Simulation summary

When NiPu<sub>2</sub>ZrS<sub>5</sub> (Cmc2<sub>1</sub>, orthorhombic) is calculated with r2SCAN, the size of the spin moment per nickel atom with spin-orbit interaction included is 0.20 μ_B and the size of the spin moment per plutonium atom with spin-orbit interaction included is 4.57 μ_B.
We ran PET-MAD-S 1.6+D3(BJ) (machine-learned potential) on RbMg<sub>4</sub>PAs<sub>2</sub> (P4/mmm, tetragonal) and found that its lowest zone-center optical phonon frequency (negative if imaginary) is 50.76 1/cm, its average lattice thermal conductivity at 300 K is 2.744 W/(m K), its lattice thermal conductivity perpendicular to the c axis at 300 K is 3.607 W/(m K), its lattice thermal conductivity parallel to c (300 K) is 1.017 W/(m K) and its κ<sub>l</sub>,avg (300 K, no isotope scattering) is 2.809 W/(m K).
We ran r2SCAN on CuAu<sub>9</sub>In<sub>2</sub> (P4/mmm, tetragonal) and found that its copper 3d occupation number per atom is 9.8, its centroid of the occupied Cu 3d PDOS (E<sub>F</sub> = 0) is -2.27 eV, its gold 5d occupation number per atom is 9.7, its centroid of the occupied Au 5d PDOS (E<sub>F</sub> = 0) is -4.69 eV, its indium 5s occupation number per atom is 1.3 and its centroid of the occupied In 5s PDOS (E<sub>F</sub> = 0) is -6.24 eV.
We ran r2SCAN on NbNi<sub>2</sub>Zn (Fm-3m, cubic) and found that its partial DOS of Nb 4d states at E<sub>F</sub> per eV and Nb atom is 1.49, its partial DOS of Ni 3d states at E<sub>F</sub> per eV and Ni atom is 0.97 and its partial DOS of Zn 3d states at E<sub>F</sub> per eV and Zn atom is 0.015.
When CoNiPtSi3 (R3m) is calculated with r2SCAN, the DOS near E<sub>F</sub> (about ±0.2 eV) is 0.480 states/eV per atom.
When Zr<sub>3</sub>Zn<sub>2</sub>Ga (Cmmm, orthorhombic) is calculated with r2SCAN, the interband ε<sub>2</sub> at 0.5 eV is 56, the interband ε<sub>2</sub> at 0.75 eV is 47, the interband ε<sub>2</sub> at 1 eV is 39, the interband ε<sub>2</sub> at 1.25 eV is 27, the interband ε<sub>2</sub> at 1.5 eV is 21 and the interband ε<sub>2</sub> at 2 eV is 18.
We ran r2SCAN+rVV10 on P63/mmc Ti2AlN(10-10) on R-3m MgCN2(01-12) (remark: this method failed a lab check: work of separation) and found that its W<sub>sep</sub> is 0.53 J m-2.
When C7H5Cl2NO (Cc) is calculated with HSE06, the computed energy gap is 4.63 eV.